{"formula": "monoclinic Sr2N2Br", "sg": "C2/c", "xc": "DFT-r2SCAN", "mean atoms-in-molecules (AIM) basin volume for Sr [Å³]": 18.6, "mean atoms-in-molecules (AIM) basin volume for N [Å³]": 15.8, "mean atoms-in-molecules (AIM) basin volume for Br [Å³]": 37.5}
{"formula": "monoclinic Y3RhAg", "sg": "C2/m", "xc": "DFT-r2SCAN", "mean atoms-in-molecules (AIM) basin volume for Y [Å³]": 18.9, "mean atoms-in-molecules (AIM) basin volume for Rh [Å³]": 32.2, "mean atoms-in-molecules (AIM) basin volume for Ag [Å³]": 34.2}
{"formula": "tetragonal RbNa2AsS4", "sg": "I-42m", "xc": "r2SCAN+rVV10", "mean atoms-in-molecules (AIM) basin volume for Rb [Å³]": 27.6, "mean atoms-in-molecules (AIM) basin volume for Na [Å³]": 10.6, "mean atoms-in-molecules (AIM) basin volume for As [Å³]": 14.2, "mean atoms-in-molecules (AIM) basin volume for S [Å³]": 36.8}
{"formula": "monoclinic BaSr2Au8Sn3", "sg": "C2/m", "xc": "DFT-r2SCAN", "mean atoms-in-molecules (AIM) basin volume for Ba [Å³]": 25.5, "mean atoms-in-molecules (AIM) basin volume for Sr [Å³]": 18.5, "mean atoms-in-molecules (AIM) basin volume for Au [Å³]": 25.7, "mean atoms-in-molecules (AIM) basin volume for Sn [Å³]": 22.4}
{"formula": "rhombohedral Zr2C", "sg": "R-3m", "xc": "DFT-r2SCAN", "mean atoms-in-molecules (AIM) basin volume for Zr [Å³]": 18.4, "mean atoms-in-molecules (AIM) basin volume for C [Å³]": 15.3}
{"formula": "Rh2Se3", "sg": "P-31c", "xc": "DFT-r2SCAN", "mean atoms-in-molecules (AIM) basin volume for Rh [Å³]": 15.5, "mean atoms-in-molecules (AIM) basin volume for Se [Å³]": 22.6}
{"formula": "cubic Fe2AlGe", "sg": "Fm-3m", "xc": "DFT-r2SCAN", "mean atoms-in-molecules (AIM) basin volume for Fe [Å³]": 13.9, "mean atoms-in-molecules (AIM) basin volume for Al [Å³]": 5.1, "mean atoms-in-molecules (AIM) basin volume for Ge [Å³]": 14.0}
{"formula": "triclinic C9H12Br2CuN4O3", "sg": "P-1", "xc": "r2SCAN+rVV10", "mean atoms-in-molecules (AIM) basin volume for Cu [Å³]": 11.2, "mean atoms-in-molecules (AIM) basin volume for C [Å³]": 8.1, "mean atoms-in-molecules (AIM) basin volume for O [Å³]": 15.1, "mean atoms-in-molecules (AIM) basin volume for N [Å³]": 13.0, "mean atoms-in-molecules (AIM) basin volume for H [Å³]": 4.6, "mean atoms-in-molecules (AIM) basin volume for Br [Å³]": 39.9}
{"formula": "monoclinic CaAg2Ga3", "sg": "C2/m", "xc": "DFT-r2SCAN", "mean atoms-in-molecules (AIM) basin volume for Ca [Å³]": 14.1, "mean atoms-in-molecules (AIM) basin volume for Ag [Å³]": 22.6, "mean atoms-in-molecules (AIM) basin volume for Ga [Å³]": 19.1}
{"formula": "tetragonal LaAu2InGa", "sg": "P4/nmm", "xc": "DFT-r2SCAN", "mean atoms-in-molecules (AIM) basin volume for La [Å³]": 23.8, "mean atoms-in-molecules (AIM) basin volume for Au [Å³]": 26.3, "mean atoms-in-molecules (AIM) basin volume for In [Å³]": 20.4, "mean atoms-in-molecules (AIM) basin volume for Ga [Å³]": 16.2}
{"formula": "cubic Ni5AlSe8", "sg": "F-43m", "xc": "DFT-r2SCAN", "mean atoms-in-molecules (AIM) basin volume for Al [Å³]": 6.5, "mean atoms-in-molecules (AIM) basin volume for Ni [Å³]": 11.5, "mean atoms-in-molecules (AIM) basin volume for Se [Å³]": 24.9}
{"formula": "tetragonal TaPdZn2", "sg": "P4/mmm", "xc": "DFT-r2SCAN", "mean atoms-in-molecules (AIM) basin volume for Ta [Å³]": 16.9, "mean atoms-in-molecules (AIM) basin volume for Pd [Å³]": 16.6, "mean atoms-in-molecules (AIM) basin volume for Zn [Å³]": 12.9}